Calculated properties

- rubidium vanadium bromide (RbVBr6) (space group C2/m): GGA-PBEsol unit-cell volume 515.7 Å³, number of atoms in the cell 16
- Ir (space group P4_2/mnm): r²SCAN conventional cell volume (4 atoms) 57.72 Å³, volume per atom 14.43 Å³
- TiTaPt2AlCu3 (space group Pmm2): MACE-MPA-0 (machine-learned potential) volume of the unit cell (Z = 1) 116.2 Å³
- calcium gold antimonide (Ca2AuSb) (space group P4/mmm): GGA-PBEsol conventional cell volume (4 atoms) 100.5 Å³, volume per atom 25.12 Å³
- B20 PtAl: r²SCAN unit-cell volume 116.2 Å³, number of atoms in the cell 8, volume per atom 14.52 Å³
- PdCu3Au3In5 (space group P3m1): HSE unit cell volume (12 atoms) 239.5 Å³
- In4As2S3 (space group P1): r²SCAN+rVV10 unit cell volume 498.1 Å³, number of atoms in the cell 18
- nickel palladium silicide (NiPdSi2) (space group Pmc2_1): GGA-PBEsol cell volume 105.4 Å³, number of atoms in the cell 8
- Ba2PtZn6 (space group P-3m1): r²SCAN unit cell volume (9 atoms) 203.9 Å³
- copper chromium sulfide (CuCr5S8) (space group I-4m2): r²SCAN volume of the unit cell 492.2 Å³, number of formula units Z 2, volume per atom 17.58 Å³
- barium manganese oxide (BaMnO2) (space group Cmcm): r²SCAN+rVV10 unit-cell volume (32 atoms) 494.1 Å³, volume per atom 15.44 Å³
- Hg4SSe2Te (space group Pmm2): GGA-PBEsol unit cell volume 235.4 Å³, number of formula units Z 1
- intermetallic AgPb (space group Pm-3m): PET-OMat-S (machine-learned potential) cell volume (Z = 1) 49.01 Å³
- YAlGeO5 (space group Pbam): MACE-MPA-0 (machine-learned potential) unit-cell volume (Z = 4) 352.4 Å³, volume per atom 11.01 Å³
- SnGe2 (space group P6222): MS1 conventional cell volume 189.8 Å³, number of formula units Z 3
- intermetallic Ta3Ru3Ga2 (space group R3m): PET-MAD-S 1.6 (machine-learned potential) unit cell volume (hexagonal axes, Z = 3) 371.0 Å³